Task: estimate the r2SCAN result for Ba2Cu3O4F2 (I4/mmm).
Answer: conduction-band density-of-states effective mass 2.3 m_e, electron effective density of states (Nc) at 300 K 8.5e+19 cm⁻³, energy of the next same-spin conduction band above the lowest conduction band 0.60 eV, absolute energy difference between the majority- and minority-spin conduction band edges 0.03 eV, hole mass 1.4 m_e and density of states effective mass of holes 2.3 m_e

Task: estimate the r2SCAN result for BaPdSn6 (P4/mmm).
Answer: real part of the dielectric function at 633 nm -5.8 and ε″(633 nm) 28

Task: estimate the r2SCAN result for Au2In3 (P6_3/mmc).
Answer: real part of the dielectric function at 633 nm -22 and ε″(633 nm) 31

Task: estimate the r²SCAN+U result for SrCr2F6 (C2/m).
Answer: electron effective mass m* 19.00 m_e